{"formula": "FeNb₄S₈", "sg": "P6₃/mmc, No. 194", "xc": "DFT (r2SCAN)", "volume [Å³/atom]": 18.2}
{"formula": "S₂SeTe₃Zn₆", "sg": "P3m1, No. 156", "xc": "DFT (r2SCAN)", "formation energy [eV/atom]": -0.69}
{"formula": "AgCeSn", "sg": "P6₃mc, No. 186", "xc": "DFT (r2SCAN)", "log moment slope with log volume": -0.06, "hydrostatic bulk modulus [GPa]": 64.3}
{"formula": "Ga₃La₃RhSn₂", "sg": "P-62m, No. 189", "xc": "DFT (r2SCAN)", "nearest neighbours (Ga–Ga) [Å]": 2.78, "nearest neighbours (Rh–Ga) [Å]": 2.78, "nearest neighbours (La–Rh) [Å]": 2.90, "nearest neighbours (Ga–Sn) [Å]": 3.07}
{"formula": "2D heterostructure SnS/GaSe", "xc": "r2SCAN+rVV10 with HSE06 band edges", "remark": "this method failed a lab check: barrier for holes", "hole barrier from the lower sheet into the upper [eV]": -1.271}
{"formula": "BBe₃", "sg": "Pnma, No. 62", "xc": "DFT (r2SCAN)", "magnetic moment [μB/atom]": 0.00}
{"formula": "Ba (110) on a Sr-ended SrHfO₃ (101) (orthorhombic perovskite structure) substrate", "xc": "r2SCAN+rVV10 with HSE06 band edges", "electron barrier [eV]": 1.13}
{"formula": "Be₄CCaN₂", "sg": "R-3m, No. 166", "xc": "DFT (r2SCAN)", "density [g/cm³]": 2.94, "energy above competing phases [meV/atom]": 60, "cohesive energy [eV/atom]": 5.15}
{"formula": "B-O₅V₂", "sg": "C2/c, No. 15", "xc": "r2SCAN + spin-orbit coupling", "undoped conductivity over relaxation time (900 K) [×10¹⁸ per Ω m s]": 0.00060}
{"formula": "Ge₁₆O₄₈SnSr₁₅", "sg": "I4mm, No. 107", "xc": "r2SCANh", "formation energy [eV/atom]": -2.38}
{"formula": "CdPb₅SeTe₅", "sg": "P3m1, No. 156", "xc": "DFT (r2SCAN)", "computed band gap [eV]": 0.89}
{"formula": "ordered W₀.₅Mo₀.₅Pt", "sg": "Pmmm, No. 47", "xc": "PET-OMAD-S (machine-learned potential)", "formation energy [eV/atom]": -0.26}